Simulation summary

r2SCAN meta-GGA run on Ga2PdSr3 in Pnma, #62 finished: computed E_gap = 0.00 eV
MACE-MPA-0 (machine-learned potential) run on zinc tantalate (ZnTa2O6) in P42/mnm, #136 (remark: without LO-TO splitting) finished: highest optical phonon frequency at Γ = 854 1/cm
HSE06 hybrid DFT run on Cu3SbS4 in P-43m, #215, P-42m ordering (remark: doubtful: a label or description may not fit the structure that was computed) finished: DOS within ~0.4 eV of E_F = 0.122 states/eV per atom
r2SCAN+rVV10 run on C10H8N6 in P21 finished: energy separation ΔE to the next valence band = 0.00 eV
r2SCAN meta-GGA run on Cs3AcF7 in Cm finished: splitting between the highest spin-up and highest spin-down valence states = 0.02 eV
HSE06 hybrid DFT run on alpha-calcium tetrahydroborate(111) surface in Fddd, #70, top layer a half-occupied layer of H, then H, from the bulk band edges finished: surface EA = 2.09 eV
r2SCAN meta-GGA run on PbZrO3 in Pbam finished: a-axis CTE at 300 K = 2.1 ×10⁻⁶ K⁻¹, α_b (300 K) = 0.4 ×10⁻⁶ K⁻¹, c-axis CTE at 300 K = 16.6 ×10⁻⁶ K⁻¹
DFT (PBEsol) run on CuNi in R-3m, #166 finished: DOS within ~0.2 eV of E_F = 1.107 states/eV per atom, avg. Fermi velocity v_F = 2.699 10⁵ m/s, near-E_F spin polarization = -59.10 %, max. atomic spin moment m_s = 0.415 μB
DFT-LDA run on MgHg2S3 in Imm2 finished: mean atomic volume = 23.9 Å^3/atom
optB88-vdW run on lutetium manganite (LuMnO3) in P63cm, #185 finished: Mn spin moment = 3.04 μB; vs measured: ordered moment 3.7 μB (hexagonal, for Mn, 4.2 K)
r2SCAN+U shifted to the HSE06 gap run on Ba5Fe3F19 in I4/m finished: long-wavelength refractive index = 1.55, ε_∞ = 2.39, refractive index at a wavelength of 589 nm = 1.56, optical anisotropy Δn in the long-wavelength limit = 0.002, birefringence value (Δn) at λ = 589 nm = 0.002, V-number = 59
r2SCAN meta-GGA run on Rh4WLi3 in I4/mmm, #139 finished: electric field gradient V_zz at W = -2.28 ×10²¹ V/m², EFG asymmetry parameter η at the W site = 0.00, electric field gradient V_zz at Rh = -5.49 ×10²¹ V/m², EFG asymmetry parameter η at the Rh site = 0.54
optB88-vdW run on NiCoLa2C in P4/mmm, #123 finished: mean atomic volume = 19.9 Å^3/atom
HSE06 + spin-orbit coupling run on SnHg2Se4 in I-4, #82 finished: thermopower S (undoped, T = 600 K) = -564 μV K⁻¹, thermopower S (undoped, T = 900 K) = -375 μV K⁻¹
r2SCAN meta-GGA run on Cu2SiSe3 in Imm2, #44 finished: intraband plasma frequency = 0.58 eV, root-mean-square Fermi velocity = 2.28 ×10⁵ m/s, figure of merit ρ_0λ = 376 ×10⁻¹⁶ Ω m², smallest principal plasma frequency = 0.34 eV, largest principal value of ω_p = 0.87 eV, resistivity scaling figure of merit ρλ for the best axis = 178 ×10⁻¹⁶ Ω m²
r2SCAN+rVV10 run on SnAgTe2 in R-3m, #166 finished: interband contribution to ε_2 at 0.5 eV = 2.3, interband contribution to ε_2 at 0.75 eV = 2.3, interband contribution to ε_2 at 1 eV = 3.1, interband contribution to ε_2 at 1.25 eV = 7.6, interband contribution to ε_2 at 1.5 eV = 27, interband contribution to ε_2 at 2 eV = 12
r2SCAN+rVV10 run on Ca3Rb4Br10 in I4/mmm, #139 finished: mean atomic volume = 36.5 Å^3/atom
r2SCAN meta-GGA run on Co7Mo6 in R-3m, #166 (remark: the magnetic order is undecided) finished: magnetic moment = 0.90 μB per atom
r2SCAN + spin-orbit coupling run on Cd4MgO5 in I-4, #82 (remark: The undoped crystal's own electrons and holes change the coefficient by 10 μV/K or more up to 10¹⁸ per cm³ at 600 K and up to 10¹⁹ at 900 K, and the second set's often at heavier doping and lower temperature too. Those values, of which some even have their sign reversed, hang on the gap, and on giving electrons and holes the same relaxation time. r2SCAN usually makes a gap too narrow. HSE06 gives these bands a gap of 1.62 eV) finished: intrinsic σ/τ along the a axis at 600 K = 0.014 ×10¹⁸ per Ω m s, intrinsic σ/τ along the a axis at 900 K = 0.22 ×10¹⁸ per Ω m s, conductivity-to-relaxation-time ratio (undoped, c direction, 600 K) = 0.014 ×10¹⁸ per Ω m s, conductivity-to-relaxation-time ratio (undoped, c direction, 900 K) = 0.22 ×10¹⁸ per Ω m s
r2SCAN shifted to the HSE06 gap run on CuCaTeF in P4/nmm, #129 finished: computed absorption onset energy minus bandgap = 0.06 eV, direct absorption onset at α = 10 μm⁻¹ = 3.24 eV, direct optical absorption coefficient α at λ = 589 nm = 0.00 per μm, ideal PCE at 0.5 μm absorber thickness (direct transitions only) = 7.0 %
r2SCAN+rVV10 run on YLaSb2 in R-3m, #166 (remark: metallic, and in good metals electrons carry most of the heat) finished: Pugh's ratio B/G = 1.69, compressional wave velocity = 4.24 km s⁻¹, transverse elastic wave velocity v_t = 2.44 km s⁻¹, average sound velocity = 2.71 km s⁻¹, Debye temperature T_D = 254 K, κ_min = 0.50 W/(m K)
r2SCAN+rVV10 shifted to the HSE06 gap run on mercury(II) iodide nitrate (Hg(NO3)I) in Pnma, #62 finished: long-wavelength refractive index = 1.98, ε_∞ = 3.91, refractive index at a wavelength of 589 nm = 2.05, optical anisotropy Δn in the long-wavelength limit = 0.142, birefringence value (Δn) at λ = 589 nm = 0.170, V-number = 18
MS0 run on SnCd3SSe3 in R3m finished: formation energy = -0.44 eV/atom
r2SCAN meta-GGA run on ZnRu4Sc5 in P4/mmm, #123 finished: electric field gradient V_zz at Zn = -2.04 ×10²¹ V/m², EFG asymmetry parameter η at the Zn site = 0.00, Zn quadrupolar coupling magnitude = 6.02 MHz, highest nuclear quadrupole resonance frequency of zinc = 1.80 MHz
r2SCAN+rVV10 run on P21/m MoTe2(001) on P-4m2 AlGaAs2(100) [zincblende (110)] finished: shortest distance across the interface = 3.39 Å, interface dipole Δ = -0.0524 eV
r2SCAN meta-GGA run on Sc6Co2Si in Immm finished: intraband plasma frequency = 1.55 eV, root-mean-square Fermi velocity = 2.05 ×10⁵ m/s, figure of merit ρ_0λ = 45.7 ×10⁻¹⁶ Ω m², smallest principal plasma frequency = 1.12 eV, largest principal value of ω_p = 1.73 eV, resistivity scaling figure of merit ρλ for the best axis = 35.0 ×10⁻¹⁶ Ω m²
r2SCAN meta-GGA run on Ir10CrV in Imm2, #44 finished: mean atomic volume = 13.9 Å^3/atom
r2SCAN meta-GGA run on InPtU in P-62m, #189 (remark: metallic, and in good metals electrons carry most of the heat) finished: Pugh's ratio B/G = 2.59, compressional wave velocity = 3.51 km s⁻¹, transverse elastic wave velocity v_t = 1.77 km s⁻¹, average sound velocity = 1.99 km s⁻¹, Debye temperature T_D = 210 K, κ_min = 0.50 W/(m K)
r2SCAN meta-GGA run on Ni12Fe3Ta in P4/mmm, #123 finished: ρ_calc = 9.79 g/cm^3, formation energy with respect to competing phases = 20 meV per atom, E_coh = 5.02 eV/atom, density of states at the Fermi energy = 0.55 per eV per atom
r2SCAN meta-GGA run on LiAsF6·3H2O in P63mc, #186 (remark: signs depend on the cell's orientation) finished: NLO coefficient d33 = -0.52 pm/V, NLO coefficient d31 = -0.18 pm/V
r2SCAN with HSE06's shift run on melt-quenched amorphous Si18As27Sb23Te32 (remark: a learned potential made the glass) finished: refractive index (1550 nm) = 4.256
HSE06 hybrid DFT run on Be9Se9O37 in P1, #1 finished: mean atomic volume = 13.4 Å^3/atom